MgZn2-type EuMg₂ by r²SCAN -> absorption of a small sphere in water (400 to 700 nm) 29 μm²/μm³, absorption of a small sphere in water (700 to 1350 nm) 4.3 μm²/μm³
Tl2Co3Cl8 (space group C2/m) by r2SCAN+U+rVV10 -> sizes of spin moments (with spin-orbit coupling, Co) 2.67 μB
La2Zn4In3Al (space group P-4m2) by r²SCAN -> field gradient Vzz (La) 5.48 ×10²¹ V/m², field gradient's asymmetry (La) 0.12, quadrupole coupling size (La) 27.3 MHz, highest NQR line (La) 5.85 MHz, field gradient Vzz (Al) -2.23 ×10²¹ V/m², field gradient's asymmetry (Al) 0.00
Y₂RuIrAl (space group Imm2) by r²SCAN -> mean Bader basin volume (Y) 15.4 Å³, mean Bader basin volume (Ru) 28.3 Å³, mean Bader basin volume (Ir) 30.8 Å³, mean Bader basin volume (Al) 10.3 Å³
MgSc₂SnO₆ (space group R3), at 600 kelvin by r²SCAN -> lattice thermal conductivity within one 100 nm grain (a) 3.7 W/(m K), lattice thermal conductivity within one 100 nm grain (b) 3.7 W/(m K), lattice thermal conductivity within one 100 nm grain (c) 3.5 W/(m K)
Ba6IrAu2 (space group Pnnm), 193Ir Mössbauer spectrum by r²SCAN -> isomer shift against Ir metal (Ir) 3.16 mm/s
Ni₃(O₂)₄ (space group R3̄) by r2SCAN+U -> elastic constant (C15) -3.3 GPa
In₂Ti₃S₈ (space group C2/m) by HSE06 -> sizes of the largest moments within atomic spheres (Ti) 0.72 μB
2H-MoS₂, defect pair of a rhenium dopant on a molybdenum site and a chlorine dopant on a sulfur site (ReMo–ClS) by HSE06 -> net spin moment (charge +2) 0 μB, net spin moment (charge +1) 1 μB, net spin moment (charge 0) 0 μB
ZrTi₂Co₃Cu₆ (space group Fmmm) by GGA-PBEsol -> density of states within about 0.4 eV of the Fermi level 0.415 states/eV per atom, shear modulus (Hill average) 63.74 GPa, Young's modulus (Hill average) 171.1 GPa, highest zone-centre vibration of the computed cell 276.9 cm⁻¹, energy of mixing from ZrCoCu2 and TiCoCu2 in the I4/mmm structure 8.669 meV/atom, Poisson's ratio (Hill average) 0.342
glassy Ga₂₄As₃₄Se₄₂ by r2SCAN+rVV10 (remark: a learned potential made the glass; its conductivities tend to be high) -> Cahill-Pohl minimum thermal conductivity at 300 K 0.38 W/(m K), Cahill-Pohl minimum thermal conductivity at high temperature 0.39 W/(m K), longitudinal speed of sound 2.93 km/s, transverse speed of sound 1.65 km/s
Sr₄Al₆O₁₂S (space group I4̄3m), at 300 kelvin by r²SCAN -> cubic forces at classical thermal displacements percent of harmonic 15, four phonon percent of heat carrying phonons scattering 21, tunnelling percent of conductivity 29
RbPu₂F₇ (space group Cmmm) by r2SCAN+U -> nearest neighbours (Pu–F) 2.28 Å, nearest neighbours (Rb–F) 3.18 Å
Ag₂Cu₂TiS₄ (space group I4̄2m) by r²SCAN -> vibrational free energy (50 K) 35 meV/atom, vibrational free energy (100 K) 30 meV/atom, vibrational free energy (200 K) 9 meV/atom, vibrational free energy (298 K) -21 meV/atom, vibrational free energy (600 K) -157 meV/atom, vibrational free energy (1000 K) -396 meV/atom
CsTlPbS₂ (space group C2/m) by r2SCAN+rVV10 -> energy above hull 65 meV/atom, cohesive energy 3.24 eV/atom, density 5.95 g/cm³, formation energy with spin-orbit coupling -0.703 eV/atom
Mn3Si (space group Pmmn), (001) surface, 4.2 Å film by HISS (remark: doubtful: the cells may differ in a second way, such as a distortion that only some of them made, so their differences needn't come from the stated change) -> magnetic moment 2.81 μB per atom